DFT results

Within r2SCAN, harmonic, TiNi11Be8 (P4/mmm) is found to have a ratio of the lowest phonon gap's upper edge to its lower (1 if there is no gap) by r2SCAN of 1.65, a zero-point energy by r2SCAN of 60.8 meV per atom, a vibrational entropy at 298 K by r2SCAN of 386 J/(mol K) and a harmonic heat capacity per volume at 298 K by r2SCAN of 3.59 MJ/(m³·K).
Gd3Mg3PtGe2 (P-62m) was studied in DFT-r2SCAN, where its energy above hull equals 0.0 meV/atom, its cohesive energy equals 4.27 eV/atom, its states at Fermi level equals 0.42 per eV per atom, its unenhanced Sommerfeld coefficient equals 9.00 mJ/(mol K²), its density equals 7.41 g/cm³ and its formation energy with spin-orbit coupling equals -0.865 eV/atom.
Within DFT-r2SCAN, Ca2YAu6 (C2/m) is found to have an energy above hull of 87 meV/atom, a cohesive energy of 3.93 eV/atom, a states at Fermi level of 0.37 per eV per atom, an unenhanced Sommerfeld coefficient of 7.74 mJ/(mol K²), a density of 11.75 g/cm³ and a formation energy with spin-orbit coupling of -0.718 eV/atom.
Within r2SCAN, harmonic, HfNi2B2 (I4/mmm) is found to have a ratio of the lowest phonon gap's upper edge to its lower (1 if there is no gap) by r2SCAN of 1.33, a zero-point energy by r2SCAN of 61.4 meV per atom and a vibrational entropy at 298 K by r2SCAN of 100.5 J/(mol K).
Sr2RhSn2 (C2/m) was studied in DFT-r2SCAN, where its energy above hull equals 37 meV/atom, its cohesive energy equals 3.81 eV/atom, its states at Fermi level equals 0.51 per eV per atom, its unenhanced Sommerfeld coefficient equals 6.05 mJ/(mol K²), its density equals 5.96 g/cm³ and its formation energy with spin-orbit coupling equals -0.702 eV/atom.
AgNi5 (Pmmm) (fixed AgCu5 cell) was studied in PBEsol+DMFT, where its electronic heat capacity coefficient γ equals 161.40 mJ/(mol K²).
Within DFT-r2SCAN, Sr4PtCu3 (Pmm2) is found to have an energy above hull of 34 meV/atom, a cohesive energy of 3.35 eV/atom, a states at Fermi level of 0.44 per eV per atom, an unenhanced Sommerfeld coefficient of 8.40 mJ/(mol K²), a density of 5.52 g/cm³ and a formation energy with spin-orbit coupling of -0.269 eV/atom.
TiTa4Se8 (P63/mmc) was studied in DFT-r2SCAN, where its energy above hull equals 0.0 meV/atom, its cohesive energy equals 5.41 eV/atom, its states at Fermi level equals 0.34 per eV per atom, its unenhanced Sommerfeld coefficient equals 10.4 mJ/(mol K²), its density equals 8.56 g/cm³ and its formation energy with spin-orbit coupling equals -1.043 eV/atom.
Within DFT-r2SCAN, Ba5Pd2Sn (I4/mcm) is found to have an energy above hull of 21 meV/atom, a cohesive energy of 3.29 eV/atom, a states at Fermi level of 0.79 per eV per atom, an unenhanced Sommerfeld coefficient of 14.80 mJ/(mol K²), a density of 5.58 g/cm³ and a formation energy with spin-orbit coupling of -0.583 eV/atom.
ScNi4Cu (F-43m) was studied in DFT-r2SCAN, where its energy above hull equals 0.0 meV/atom, its cohesive energy equals 4.70 eV/atom, its states at Fermi level equals 0.96 per eV per atom, its unenhanced Sommerfeld coefficient equals 13.56 mJ/(mol K²) and its density equals 7.74 g/cm³.
Within DFT-r2SCAN, Co2ZnGe (P4/mmm) is found to have an energy above hull of 78 meV/atom, a cohesive energy of 3.70 eV/atom, a states at Fermi level of 0.39 per eV per atom, an unenhanced Sommerfeld coefficient of 3.64 mJ/(mol K²) and a density of 9.16 g/cm³.
MgSiSb2 (I-42d) was studied in DFT-r2SCAN, where its lowest optical phonon at the zone centre (negative if imaginary) equals 55.02 cm⁻¹, its mean linear thermal expansion coefficient at 300 K equals 4.183 10⁻⁶/K, its mean Grüneisen parameter at 300 K equals 0.486, its heat capacity at constant pressure at 300 K equals 91.64 J/(mol K) and its entropy at 298.15 K equals 136.96 J/(mol K).